Crystal & Space group & Theory & Result \\
\hline
Co$_3$NiSi$_8$ & Pm$\bar{3}$m & PET-OMAD-S (machine-learned potential) & cell volume V 150.7 Å³; number of atoms in the cell 12 \\
In$_4$GeSb$_2$S & I$\bar{4}$2m & MS1 & cell volume V (16 atoms) 505.6 Å³ \\